Compound  Symmetry  System  Method  Result
RbSmSe2  R-3m, No. 166  -  r2SCAN meta-GGA  deformation potential E_def of the valence band 2.5 eV; second-best-axis μ_p at 300 K computed with AMSET 23 cm2/V·s; electrical conductivity σ computed with AMSET for 10¹⁹ cm⁻³ hole doping at 300 K 53 S/cm
CaHgO2  R-3m, No. 166  temperature: 300, bands: hse06, carriers: holes, doping: 19  strained cells' levels (r²SCAN, without spin-orbit coupling)  deformation potential E_def of the valence band 0.9 eV